Ge1 Nb2 O6 (Cc)
functional: r²SCAN
isochoric heat capacity (50 K): 23.4 J/(mol K)
isochoric heat capacity (100 K): 71.1 J/(mol K)
isochoric heat capacity (200 K): 138.6 J/(mol K)
isochoric heat capacity (298 K): 172.8 J/(mol K)
isochoric heat capacity (600 K): 207.9 J/(mol K)
isochoric heat capacity (1000 K): 217.8 J/(mol K)

Ni2 Si2 Sr1 (101) surface (I4/mmm), slab thickness = 3.7 Å
functional: PBEsol+DMFT
electronic heat capacity coefficient γ: 5.835 mJ/(mol K²)

Al1 Ir1 Rh1 Ta1 (I-4m2)
functional: PBEsol+DMFT
electronic heat capacity coefficient γ: 2.524 mJ/(mol K²)

MgAgAs-type HfNiSn
functional: r²SCAN
vibrational entropy (50 K): 8.4 J/(mol K)
vibrational entropy (100 K): 31.8 J/(mol K)
vibrational entropy (200 K): 72.0 J/(mol K)
vibrational entropy (298 K): 99.6 J/(mol K)
vibrational entropy (600 K): 150.3 J/(mol K)
vibrational entropy (1000 K): 188.1 J/(mol K)

Cs1 S1 Se1 U1 (R3m)
functional: r2SCAN+rVV10
energy above hull: 21 meV/atom
cohesive energy: 4.81 eV/atom
states at Fermi level: 0.11 per eV per atom
unenhanced Sommerfeld coefficient: 1.08 mJ/(mol K²)
density: 6.30 g/cm³
formation energy with spin-orbit coupling: -1.648 eV/atom

brownmillerite Sr2In2O5 (Ima2)
functional: r²SCAN
vibrational entropy (50 K): 20.7 J/(mol K)
vibrational entropy (100 K): 69.3 J/(mol K)
vibrational entropy (200 K): 161.1 J/(mol K)
vibrational entropy (298 K): 231.3 J/(mol K)
vibrational entropy (600 K): 373.5 J/(mol K)
vibrational entropy (1000 K): 485.1 J/(mol K)

Pt1 Si2 Ti1 (010) surface (Pmn2_1), slab thickness = 5.6 Å
functional: PBEsol+DMFT
electronic heat capacity coefficient γ: 6.896 mJ/(mol K²)

CoCu2 (C2/m), on the lattice of IrCu2
functional: PBEsol+DMFT
electronic heat capacity coefficient γ: 80.79 mJ/(mol K²)

Ag1 In3 Pd4 Sr2 (P-4m2)
functional: r²SCAN
energy above hull: 59 meV/atom
cohesive energy: 3.60 eV/atom
states at Fermi level: 0.46 per eV per atom
unenhanced Sommerfeld coefficient: 10.9 mJ/(mol K²)
density: 7.59 g/cm³

Ca2 La1 Se4 Sr1 (P2/m)
functional: r2SCAN+rVV10
energy above hull: 46 meV/atom
cohesive energy: 4.96 eV/atom
states at Fermi level: 0.27 per eV per atom
unenhanced Sommerfeld coefficient: 5.12 mJ/(mol K²)
density: 4.73 g/cm³

Pd4Pt5Al4 (I4/m)
functional: r²SCAN
energy above hull: 32 meV/atom
cohesive energy: 5.36 eV/atom
states at Fermi level: 0.35 per eV per atom
unenhanced Sommerfeld coefficient: 10.7 mJ/(mol K²)
density: 13.2 g/cm³
formation energy with spin-orbit coupling: -0.786 eV/atom

N3 W1 Y1 (Cmcm)
functional: r²SCAN
isochoric heat capacity (50 K): 15.5 J/(mol K)
isochoric heat capacity (100 K): 40.0 J/(mol K)
isochoric heat capacity (200 K): 72.5 J/(mol K)
isochoric heat capacity (298 K): 91.0 J/(mol K)
isochoric heat capacity (600 K): 113.0 J/(mol K)
isochoric heat capacity (1000 K): 120.0 J/(mol K)

Ru, uniaxial strain ε = -1.5% along [11-20]
functional: PBEsol+DMFT
electronic heat capacity coefficient γ: 2.159 mJ/(mol K²)
observed: unstrained Ru (A3, P63/mmc): Sommerfeld coefficient = 2.8 mJ/(mol K²)

Pd3 Pt1 Zn1 (C2/c)
functional: r²SCAN
energy above hull: 21 meV/atom
cohesive energy: 4.18 eV/atom
states at Fermi level: 1.15 per eV per atom
unenhanced Sommerfeld coefficient: 13.55 mJ/(mol K²)
density: 13.12 g/cm³
formation energy with spin-orbit coupling: -0.284 eV/atom

Fe1 Mn2 (Cmcm)
functional: r²SCAN
energy above hull: 39 meV/atom
cohesive energy: 3.67 eV/atom
states at Fermi level: 0.47 per eV per atom
unenhanced Sommerfeld coefficient: 3.30 mJ/(mol K²)
density: 7.08 g/cm³

Rb2In7Bi (P-4m2)
functional: r²SCAN
energy above hull: 21 meV/atom
cohesive energy: 2.30 eV/atom
states at Fermi level: 0.40 per eV per atom
unenhanced Sommerfeld coefficient: 9.5 mJ/(mol K²)
density: 6.08 g/cm³
formation energy with spin-orbit coupling: -0.242 eV/atom

Au4 In1 P10 (R3m)
functional: r²SCAN
energy above hull: 18 meV/atom
cohesive energy: 3.47 eV/atom
states at Fermi level: 0.32 per eV per atom
unenhanced Sommerfeld coefficient: 11.2 mJ/(mol K²)
density: 6.92 g/cm³
formation energy with spin-orbit coupling: -0.157 eV/atom

Co3 Cu1 Mg2 O8 (R3m)
functional: r2SCAN+U
isochoric heat capacity (50 K): 15 J/(mol K)
isochoric heat capacity (100 K): 64 J/(mol K)
isochoric heat capacity (200 K): 176 J/(mol K)
isochoric heat capacity (298 K): 245 J/(mol K)
isochoric heat capacity (600 K): 318 J/(mol K)
isochoric heat capacity (1000 K): 337 J/(mol K)

Ga5 Ni1 (I4/mcm)
functional: r²SCAN
vibrational entropy (50 K): 27.6 J/(mol K)
vibrational entropy (100 K): 84.0 J/(mol K)
vibrational entropy (200 K): 170.4 J/(mol K)
vibrational entropy (298 K): 226.2 J/(mol K)
vibrational entropy (600 K): 328.8 J/(mol K)
vibrational entropy (1000 K): 404.4 J/(mol K)

Ba1 Mg4 Sr1 (F-43m)
functional: r²SCAN
lowest optical phonon at the zone centre (negative if imaginary): 93.78 cm⁻¹
mean linear thermal expansion coefficient at 300 K: 21.24 10⁻⁶/K
mean Grüneisen parameter at 300 K: 1.268
heat capacity at constant pressure at 300 K: 151.68 J/(mol K)
entropy at 298.15 K: 241.98 J/(mol K)

amorphous 61SiO2–39ZrO2 (mol%)
functional: r2SCAN+rVV10
remark: a learned potential made the glass
vibrational entropy at 300 K: 1.96 k_B per atom
zero-point energy: 90.1 meV/atom

Au1 Ba6 Rh1 (C2/m)
functional: r2SCAN+rVV10
energy above hull: 4 meV/atom
cohesive energy: 3.18 eV/atom
states at Fermi level: 0.71 per eV per atom
unenhanced Sommerfeld coefficient: 13.36 mJ/(mol K²)
density: 4.71 g/cm³
formation energy with spin-orbit coupling: -0.302 eV/atom

Al2 S3 (Cc)
functional: r²SCAN
vibrational entropy (50 K): 9.0 J/(mol K)
vibrational entropy (100 K): 32.0 J/(mol K)
vibrational entropy (200 K): 79.5 J/(mol K)
vibrational entropy (298 K): 118.0 J/(mol K)
vibrational entropy (600 K): 196.5 J/(mol K)
vibrational entropy (1000 K): 258.5 J/(mol K)
observed: Al2 S3 (α (hexagonal), P61): standard entropy = 116.85 J/(mol K) (298.15 K, low-temperature calorimetry)

Ag4Cu3Ni2 (C2/m)
functional: PBEsol+DMFT
electronic heat capacity coefficient γ: 14.949 mJ/(mol K²)